First-principles data

MgPd(110) on top of SiC(110) (F-43m)
functional: r2SCAN+rVV10
remark: this method failed a lab check: work of separation
work of separation: 2.84 J/m²

NiPd3In4 intermetallic in Im-3m, No. 229
functional: DFT-LDA
volume: 16.1 Å³ per atom

silver titanium fluoride Ag3TiF8 in C222, No. 21
functional: r2SCAN meta-GGA
remark: has imaginary modes; without LO-TO splitting
highest zone-center phonon frequency: 598 cm⁻¹

Al2CGe2Sc2 in I4/mmm, No. 139
functional: r2SCAN meta-GGA
interband ε2 (3 eV): 15
interband ε2 (5 eV): 9.4

calcium tin oxide Ca6SnO8 in Fm-3m, No. 225, substitutional aluminum impurity at the tin site
functional: HSE06 hybrid DFT
transition level above valence band (+1/0): 1.05 eV
transition level below conduction band (+1/0): 3.86 eV
transition level above valence band (0/-1): 1.11 eV
transition level below conduction band (0/-1): 3.80 eV

gallium niobate in C2/m, No. 12, holes
functional: r2SCAN+SOC
Seebeck coefficient at 600 K (doping 1e+18 per cm³): 812 μV/K
Seebeck coefficient at 600 K (doping 1e+19 per cm³): 614 μV/K
Seebeck coefficient at 600 K (doping 1e+20 per cm³): 415 μV/K
Seebeck coefficient at 600 K (doping 1e+21 per cm³): 218 μV/K

CdCu2GeS3Te in Cm, No. 8
functional: r2SCAN meta-GGA
largest longitudinal e: 0.24 C/m²
largest longitudinal d: 4.0 pC/N
largest shear d: 6.2 pC/N
size of hydrostatic d: 0.6 pC/N
largest longitudinal g: 36.3 mV m/N
largest thickness coupling k2: 0.4 %

scandium nickel germanide Sc2Ni3Ge4 in Cmce, No. 64
functional: r2SCAN meta-GGA
unscreened plasma energy of free electrons: 3.34 eV
least unscreened plasma energy over polarisations: 3.11 eV
lowest plasmon: 17.55 eV
plasmonic quality −ε1/ε2 at 633 nm: 0.07
sunlight absorbed by an opaque piece: 43 %
daylight through a 10 nm film: 27 %